Computed values

At the r²SCAN+rVV10 level, C13H28N2O13 (P1) shows an electron effective mass along an axis tilted 12 degrees from [10−1] of 1.6 m0, an electron effective mass along a direction 29° from [100] of 2.0 m0 and an electron effective mass at 5° from the b axis of 5.9 m0.

According to DFT (r2SCAN), Ag2 Hf1 O8 P2 (P-3) has an in-plane (ab) electron effective mass of 0.65 m0 and an electron mass parallel to the c-axis of 0.56 m0.

At the r²SCAN+rVV10 level, C12H24HgI2O6 (C2/m) shows an effective mass mn* for electrons 2° away from the c axis of 0.41 m0, an electron effective mass along the b axis of 4.8 m0 and a mn* at 2° to the bc-plane normal of 10 m0.

At the DFT (r2SCAN) level, Ca2 Ce1 P4 Zr1 (P2/m) shows an electron effective mass along the b axis of 0.18 m0, an electron effective mass along an axis tilted 3 degrees from [101] of 0.24 m0 and an electron effective mass along an axis tilted 4 degrees from [10−1] of 1.2 m0.

At the r²SCAN+rVV10 level, Bi2 Mg2 Pb1 (P-3m1) shows an in-plane (ab) electron effective mass of 0.068 m0 and an electron mass parallel to the c-axis of 1.0 m0.

At the r²SCAN+rVV10 level, Cl8 K2 Pb3 (C2/m) shows an electron effective mass along the b axis of 0.40 m0, an effective mass mn* for electrons 5° away from the c axis of 0.69 m0 and a mn* at 5° to the bc-plane normal of 1.5 m0.

According to DFT (r2SCAN), H9 Mn1 Ra1 (P63/mmc) has an in-plane (ab) electron effective mass of 2.4 m0 and an electron mass parallel to the c-axis of 0.65 m0.

At the r²SCAN+rVV10 level, C9H15N9OZn (Cc) shows an electron effective mass along the b axis of 8.8 m0 and an electron effective mass along a direction 10° from [100] of 9.5 m0.